Calculations on Rb2ScNpTe4 in P2/m with r²SCAN+rVV10 yield an electron effective mass mn* (density of states) of 1.2 m₀, a Nc at 300 K of 3.1e+19 cm⁻³, a CB1–CB2 separation within the CBM spin channel of 0.03 eV, an effective mass of holes of 0.68 m₀, a mh* (DOS) of 1.7 m₀ and a NV (300 K) of 5.7e+19 cm⁻³.
Calculations on monoclinic WLi₅O₅ in C2/m with r²SCAN+U yield an electron effective mass mn* (density of states) of 3.5 m₀, a Nc at 300 K of 1.6e+20 cm⁻³, a CB1–CB2 separation within the CBM spin channel of 0.54 eV, an effective mass of holes of 5.2 m₀, a mh* (DOS) of 11 m₀ and a NV (300 K) of 9.6e+20 cm⁻³.
Calculations on triclinic C₁₃H₁₃BrO₄S in P1̄ with r²SCAN+rVV10 yield an electron effective mass mn* (density of states) of 4.6 m₀, a Nc at 300 K of 2.5e+20 cm⁻³, a ΔE to next CB of 0.09 eV, an effective mass of holes of 3.9 m₀, a mh* (DOS) of 4.2 m₀ and a NV (300 K) of 2.2e+20 cm⁻³.
With DFT (r2SCAN), we obtain for rhombohedral barium hexafluoroplatinate in R3̄m an electron effective mass mn* (density of states) of 8.7 m₀, a Nc at 300 K of 6.5e+20 cm⁻³, a ΔE to next CB of 0.00 eV, an effective mass of holes of 9.8 m₀, a mh* (DOS) of 18 m₀ and a NV (300 K) of 1.9e+21 cm⁻³.